First-principles data

Crystal	Symmetry	Method	E$_{nonpolar}$ − E$_{polar}$ [meV atom⁻¹]	Energy barrier for polarization reversal [meV atom⁻¹]
Bi$_{12}$Mo$_3$O$_{36}$Te$_2$W	P1	r2SCAN, an upper bound	13.3	13.3